First-principles data

We ran r²SCAN+U on NiCo3F8 (P1, triclinic) and found that its lattice vibrational free energy at 50 K is 48 meV atom⁻¹, its lattice vibrational free energy at 100 K is 46 meV atom⁻¹, its lattice vibrational free energy at 200 K is 33 meV atom⁻¹, its lattice vibrational free energy at 298 K is 11 meV atom⁻¹, its lattice vibrational free energy at 600 K is -97 meV atom⁻¹ and its lattice vibrational free energy at 1000 K is -296 meV atom⁻¹. When InAl5P2As4 (P3m1) (at 1.5 GPa) is calculated with DFT (LDA), the average volume per atom is 22.0 Å^3/atom. When MgCd2Te3 (Cc, monoclinic) is calculated with r²SCAN+rVV10 and r²SCAN, the 11 component of the elastic stiffness tensor in Voigt notation is 62.6 GPa, the 12 component of the elastic stiffness tensor in Voigt notation is 32.3 GPa, the 13 component of the elastic stiffness tensor in Voigt notation is 28.7 GPa, the 22 component of the elastic stiffness tensor in Voigt notation is 62.7 GPa, the 23 component of the elastic stiffness tensor in Voigt notation is 28.7 GPa and the 33 component of the elastic stiffness tensor in Voigt notation is 66.7 GPa. When Ag on Si's site in amorphous Hf2Si2O5N2 (mean over sites) is calculated with hybrid DFT (HSE06) (remark: this method missed its lab check in oxides; a learned potential made the glass; only 1 of 6 sites gave a value), the vertical trap level above the valence band edge for q = -1 → -2 is 2.68 eV and the unrelaxed charge transition level, energy below E_CBM, -1 → -2 in the -1 geometry is 1.49 eV. We ran DFT (r2SCAN) on Au7Ge (Fm-3m, cubic) and found that its shear modulus μ is 16.2 GPa, its E is 46.7 GPa, its Poisson's ratio σ is 0.44, its ρ_calc is 17.1 g/cc, its bulk modulus under hydrostatic loading is 139 GPa and its A_U is 0.38. When MgIn (P4/mmm, tetragonal) is calculated with DFT (r2SCAN), the maximum phonon wavenumber is 231 cm^-1, the average phonon frequency is 126 cm^-1, the equivalent Debye temperature for the first phonon frequency moment is 242 K, the max. phononic bandgap width is 0 cm^-1, the energy of zero-point lattice vibrations is 23.5 meV atom⁻¹ and the constant-volume specific heat (Cv, 298 K) is 0.346 kJ/(kg K). We ran DFT (LDA) on the neutral V_Ti defect in TiAl5 (Cmmm, orthorhombic) (36-atom supercell, Al-rich conditions) (remark: doubtful: it includes the strain energy of another functional's geometry) and found that its defect formation enthalpy ΔH_f is 0.17 eV. We ran r²SCAN+U on LiNiCoF6 (P42nm, tetragonal) and found that its minimum cobalt–fluorine bond distance d_min is 1.88 angstrom, its minimum nickel–fluorine bond distance d_min is 1.97 angstrom and its minimum lithium–fluorine bond distance d_min is 1.98 angstrom. We ran DFT (r2SCAN) on TiTaS3Se (P3m1) and found that its calculated energy band gap is 0.00 eV. When AgMnAtO6 (P312, trigonal) is calculated with hybrid DFT (HSE06), the calculated energy band gap is 0.00 eV. When Hf2Ni2AlSb (I-42d) is calculated with DFT (r2SCAN), the max. thickness-shear k² is 0.3 %, the max. e31,f (clamped film) is 0.26 C m⁻² and the largest piezoelectric energy harvesting (PEH) figure of merit is 0.32 GPa. We ran DFT-PBE on cobalt triphosphide skutterudite and found that its isotropic modulus of rigidity is 117 GPa, its isotropic Young's modulus is 278 GPa, its effective isotropic Poisson ratio is 0.191, its single-crystal elastic constant C11 is 316 GPa, its single-crystal elastic constant C12 is 66.8 GPa and its single-crystal elastic constant C13 is 66.8 GPa. When HfSnO4 (I-4m2, tetragonal) (T = 600 K) is calculated with DFT (r2SCAN), the phonon thermal conductivity is 9.4 W/mK, the κ_L (isotopically pure) is 9.4 W/mK, the phonon thermal conductivity for a grain size of 100 nm is 7.1 W/mK, the phononic thermal diffusivity is 3.4 mm²/s, the heat capacity at constant volume (C_v) is 2.75 MJ/(m³ K) and the mode-heat-capacity-weighted average anharmonic linewidth as a percentage of frequency is 2.6. When CaH2P2O7 (calcium acid pyrophosphate) (C2/c, monoclinic) (T = 300 K) is calculated with DFT (r2SCAN), the cutoff frequency for 50% of the phonon heat transport is 57 cm^-1. We ran r²SCAN+rVV10 on AlSeBr (P3m1) and found that its net magnetization is 0.00 μB per atom. When C10H8Br2HgN2S2 (C2/c, monoclinic) is calculated with r²SCAN+rVV10, the N 2p orbital occupancy per atom is 3.6, the occupied N 2p band center relative to the valence band maximum is -4.04 eV, the H 1s orbital occupancy per atom is 0.7, the occupied H 1s band center relative to the valence band maximum is -5.78 eV, the Hg 5d orbital occupancy per atom is 9.9 and the occupied Hg 5d band center relative to the valence band maximum is -5.22 eV. We ran DFT (r2SCAN) on RhAg8 (I4/mmm, tetragonal) and found that its PDOS(E_F) of rhodium 4d orbitals per eV per atom of Rh is 1.02 and its PDOS(E_F) of silver 4d orbitals per eV per atom of Ag is 0.052. When Pd3Au2Zn2 (C2/m, monoclinic) is calculated with DFT (r2SCAN), the imaginary part of the interband dielectric function at 3 eV is 9.6 and the imaginary part of the interband dielectric function at 5 eV is 5.9. We ran the study of a defect (r²SCAN, against HSE06's band edges) on the Cu_i defect in Zn2Ga2O5 (R3m, rhombohedral) and found that its E_form (mid-gap Fermi level, growth conditions favoring the defect) is 0.84 eV and its ΔE_f of the interstitial (E_F at mid-gap, μ of the pure element) is 0.84 eV. When Na2GeOS2 (Cmc21, orthorhombic) is calculated with DFT (r2SCAN), the energy spacing of the two uppermost valence bands is 0.25 eV. We ran PET-OMat-S (machine-learned potential) on LaTaN2S (P4mm) and found that its lowest zone-center optical phonon frequency (negative if imaginary) is 103.7 cm^-1, its isotropic average of the lattice thermal conductivity tensor at 300 K is 12.91 W/mK, its in-plane (⊥ c) lattice thermal conductivity at 300 K is 16.45 W/mK, its κ_L along the c axis at 300 K is 5.824 W/mK and its mean κ_lat of the monoisotopic crystal at T = 300 K is 12.93 W/mK. When CsB3O5 (cesium triborate) (P212121, orthorhombic) is calculated with DFT (r2SCAN) (remark: signs depend on the cell's orientation), the piezoelectric constant d14 is 0.6 pC/N, the piezoelectric constant d25 is -3.7 pC/N and the piezoelectric constant d36 is -6.2 pC/N. We ran r²SCAN+D4 on Si2Te (Cmcm, orthorhombic) and found that its net magnetization is 0.00 μB per atom. We ran r²SCAN+U on CsGdFeO3 (P21/m, monoclinic) and found that its magnitude of e²qQ/h at the Gd site is 584 MHz, its frequency of the uppermost Gd NQR line is 336 MHz, its zz component of the Fe electric-field-gradient tensor in its principal axis system is 23.9 ×10²¹ V/m² and its asymmetry parameter η of the Fe EFG tensor is 0.33.